Calculated properties

Task: estimate the r²SCAN result for LaTaB4 (P6/mmm).
Answer: real part of the relative permittivity at 633 nm 1.6 and absorptive part ε_2 of the complex permittivity for 633 nm light 23

Task: estimate the r²SCAN result for Sr4Pd3Si (Pmm2).
Answer: real part of the relative permittivity at 633 nm 1.1 and absorptive part ε_2 of the complex permittivity for 633 nm light 12

Q: What does r²SCAN give for Ba2C (P4/mmm)?
A: The real part of the relative permittivity at 633 nm is -2.2 and the absorptive part ε_2 of the complex permittivity for 633 nm light is 5.0.

Task: estimate the r²SCAN result for MgCrZn4 (F-43m).
Answer: real part of the relative permittivity at 633 nm 5.0 and absorptive part ε_2 of the complex permittivity for 633 nm light 30

Q: What does r2SCAN+rVV10 give for SnTeSe3 (P63mc)?
A: The real part of the relative permittivity at 633 nm is 11 and the absorptive part ε_2 of the complex permittivity for 633 nm light is 28.

Task: estimate the r²SCAN result for Y3Ir (Pnma).
Answer: real part of the relative permittivity at 633 nm -1.7 and absorptive part ε_2 of the complex permittivity for 633 nm light 16

Task: estimate the r²SCAN result for VRu2Zn (Fm-3m).
Answer: real part of the relative permittivity at 633 nm 22 and absorptive part ε_2 of the complex permittivity for 633 nm light 56

Q: What does r²SCAN give for Ti6Al2C (Fm-3m)?
A: The real part of the relative permittivity at 633 nm is 5.2 and the absorptive part ε_2 of the complex permittivity for 633 nm light is 18.

Task: estimate the r²SCAN result for Sr2AgSi3 (Fmmm).
Answer: real part of the relative permittivity at 633 nm 11 and absorptive part ε_2 of the complex permittivity for 633 nm light 11

Q: What does r²SCAN give for SrTiNi2 (P4/mmm)?
A: The real part of the relative permittivity at 633 nm is -6.2 and the absorptive part ε_2 of the complex permittivity for 633 nm light is 18.

Task: estimate the r²SCAN result for Ti3IrSe6 (R-3).
Answer: real part of the relative permittivity at 633 nm 2.7 and absorptive part ε_2 of the complex permittivity for 633 nm light 10

Task: estimate the r²SCAN result for Pd4PtAu7 (P-3m1).
Answer: real part of the relative permittivity at 633 nm -10 and absorptive part ε_2 of the complex permittivity for 633 nm light 16

Q: What does r²SCAN give for CaNiRuGe2 (I-4m2)?
A: The real part of the relative permittivity at 633 nm is 0.66 and the absorptive part ε_2 of the complex permittivity for 633 nm light is 14.

Task: estimate the r²SCAN result for SrPd2SbAs (P4/nmm).
Answer: real part of the relative permittivity at 633 nm -7.7 and absorptive part ε_2 of the complex permittivity for 633 nm light 8.4

Q: What does r²SCAN give for Zr2AgZn16 (R3m)?
A: The real part of the relative permittivity at 633 nm is 3.6 and the absorptive part ε_2 of the complex permittivity for 633 nm light is 23.

Q: What does r²SCAN give for Mo12Al3Si (Pmmm)?
A: The real part of the relative permittivity at 633 nm is 4.2 and the absorptive part ε_2 of the complex permittivity for 633 nm light is 32.